Simulation summary

[DFT-r2SCAN] Sc4GaC2As (space group P-6m2, #187): energy above hull (E_hull) = 105 meV/atom, cohesion energy = 5.43 eV/atom, total density of states (TDOS) at EF = 0.25 per eV per atom, Sommerfeld constant without mass enhancement = 4.80 mJ/(mol K²), density = 4.32 g cm⁻³
[PBEsol+DMFT] NbTaMo4 (space group Cmmm, #65): Sommerfeld coefficient γ = 6.468 mJ/(mol K²)
[DFT-r2SCAN] HfCuSi2 (space group P4/nmm, #129): heat capacity at constant volume (50 K) = 17.6 J/(mol K), heat capacity at constant volume (100 K) = 48.8 J/(mol K), heat capacity at constant volume (200 K) = 79.6 J/(mol K), heat capacity at constant volume (298 K) = 89.6 J/(mol K), heat capacity at constant volume (600 K) = 97.2 J/(mol K), heat capacity at constant volume (1000 K) = 98.8 J/(mol K)
[r2SCAN, harmonic] Ga2AlN3 (space group Imm2): harmonic vibrational entropy at 298 K from r2SCAN = 83.4 J/(mol K), r2SCAN wavenumber of the highest optical mode at Γ excluding the non-analytical term = 714 1/cm, max. imag. phonon freq. (r2SCAN, listed as negative, 0 if none) = 0 1/cm, lowest optical phonon frequency ω_opt(Γ) in r2SCAN (< 0 if imaginary) = 180 1/cm, mean vibrational frequency from the r²SCAN functional = 458 1/cm, phonon zero-point energy computed with the r2SCAN functional = 85.2 meV/atom
[PBEsol+DMFT] TaW4MoN6 (space group P-6m2, #187), -1.5% biaxial strain in the (11-20) plane: Sommerfeld coefficient γ = 14.12 mJ/(mol K²)
[PBEsol+DMFT] Co2Ni2AlSn (space group Pmc21, #26): Sommerfeld coefficient γ = 32.016 mJ/(mol K²)
[DFT-r2SCAN] VRu2Rh8 (space group C2/m, #12): energy above hull (E_hull) = 41 meV/atom, cohesion energy = 5.65 eV/atom, total density of states (TDOS) at EF = 1.02 per eV per atom, Sommerfeld constant without mass enhancement = 26.5 mJ/(mol K²), density = 11.95 g cm⁻³
[DFT-r2SCAN] Nb2RuSi2 (space group C2/m, #12): energy above hull (E_hull) = 57 meV/atom, cohesion energy = 6.36 eV/atom, total density of states (TDOS) at EF = 0.39 per eV per atom, Sommerfeld constant without mass enhancement = 4.55 mJ/(mol K²), density = 7.51 g cm⁻³
[DFT-r2SCAN] CeCoPH (space group P4/nmm, #129): energy above hull (E_hull) = 0.0 meV/atom, cohesion energy = 4.59 eV/atom, total density of states (TDOS) at EF = 0.84 per eV per atom, Sommerfeld constant without mass enhancement = 7.88 mJ/(mol K²), density = 6.71 g cm⁻³
[r2SCAN+rVV10] amorphous Ge17Se55S28 (remark: a learned potential made the glass): lattice vibrational entropy at 300 K = 4.62 k_B per atom, zero-point energy = 32.3 meV/atom
[DFT-r2SCAN] VPt (space group P4/mmm, #123) (remark: doubtful: the smearing may have much effect on the result): constant-pressure heat capacity at 300 K = 48.48 J/(mol K), entropy at 298.15 K = 64.18 J/(mol K)
[DFT-r2SCAN] ErAuSn (space group P63mc, #186) (remark: 4f levels left out): energy above hull (E_hull) = 70 meV/atom, total density of states (TDOS) at EF = 0.11 per eV per atom, Sommerfeld constant without mass enhancement = 0.81 mJ/(mol K²), density = 11.61 g cm⁻³, formation energy per atom including spin-orbit coupling = -0.893 eV/atom
[PBEsol+DMFT] Fe3Ir8 (space group C2/m, #12), +2.25% shear strain between [001] and [010]: Sommerfeld coefficient γ = 54.92 mJ/(mol K²)
[DFT-r2SCAN] Ca3Pd4Sb2 (space group C2/m, #12): energy above hull (E_hull) = 59 meV/atom, cohesion energy = 3.94 eV/atom, total density of states (TDOS) at EF = 0.22 per eV per atom, Sommerfeld constant without mass enhancement = 4.59 mJ/(mol K²), density = 6.44 g cm⁻³, formation energy per atom including spin-orbit coupling = -0.850 eV/atom
[DFT-r2SCAN] C15 TaCo2 (space group Fd-3m, #227): energy above hull (E_hull) = 34 meV/atom, cohesion energy = 5.91 eV/atom, total density of states (TDOS) at EF = 0.68 per eV per atom, Sommerfeld constant without mass enhancement = 4.83 mJ/(mol K²), density = 12.89 g cm⁻³, formation energy per atom including spin-orbit coupling = -0.107 eV/atom; vs experiment: TaCo2 (α, MgZn2 type, P63/mmc): density 12.73 g/cm³ (X-ray density, X-ray diffraction)
[r2SCAN+rVV10] La3SbP2 (space group Immm, #71): energy above hull (E_hull) = 45 meV/atom, cohesion energy = 5.44 eV/atom, total density of states (TDOS) at EF = 0.06 per eV per atom, Sommerfeld constant without mass enhancement = 0.78 mJ/(mol K²), density = 5.54 g cm⁻³, formation energy per atom including spin-orbit coupling = -1.678 eV/atom
[DFT-r2SCAN] TiRhGa (space group P-62m): energy above hull (E_hull) = 3 meV/atom, cohesion energy = 5.13 eV/atom, total density of states (TDOS) at EF = 0.29 per eV per atom, Sommerfeld constant without mass enhancement = 2.07 mJ/(mol K²), density = 8.24 g cm⁻³
[r2SCAN+rVV10] KInH (space group R-3m, #166): energy above hull (E_hull) = 0.0 meV/atom, cohesion energy = 2.24 eV/atom, total density of states (TDOS) at EF = 0.013 per eV per atom, Sommerfeld constant without mass enhancement = 0.09 mJ/(mol K²), density = 3.32 g cm⁻³
[DFT-PBEsol] Cu3Al (space group P63/mmc, #194): softest optical mode frequency at q = 0 (negative if unstable) = 122.1 1/cm, average linear CTE at 300 K = 14.14 ppm/K, in-plane (⊥ c) coefficient of linear thermal expansion at 300 K = 14.10 ppm/K, c-axis coefficient of thermal expansion (CTE) at 300 K = 14.22 ppm/K, Grüneisen constant γ at 300 K = 1.999, constant-pressure heat capacity at 300 K = 95.72 J/(mol K); vs experiment: Cu3Al (phase not stated): heat capacity 97.24 J/(mol K) (290 to 373 K, mean over 17-100 C)
[DFT-r2SCAN] LaZnSi (space group Pmmm, #47): energy above hull (E_hull) = 22 meV/atom, cohesion energy = 4.06 eV/atom, total density of states (TDOS) at EF = 0.58 per eV per atom, Sommerfeld constant without mass enhancement = 4.08 mJ/(mol K²), density = 5.73 g cm⁻³
[r2SCAN+rVV10] amorphous (HfO2)0.844(Lu2O3)0.156 (remark: a learned potential made the glass): lattice vibrational entropy at 300 K = 2.59 k_B per atom, zero-point energy = 64.7 meV/atom
[DFT-r2SCAN] Co2NiGe (space group P4/mmm, #123): energy above hull (E_hull) = 57 meV/atom, cohesion energy = 4.57 eV/atom, total density of states (TDOS) at EF = 0.34 per eV per atom, Sommerfeld constant without mass enhancement = 3.24 mJ/(mol K²), density = 9.08 g cm⁻³
[PBEsol+DMFT] Ta2Cr3C2N3 (space group P3m1): Sommerfeld coefficient γ = 8.08 mJ/(mol K²)
[PBEsol+DMFT] Ba2TaNbO6 (space group P4/mmm, #123): Sommerfeld coefficient γ = 10.19 mJ/(mol K²)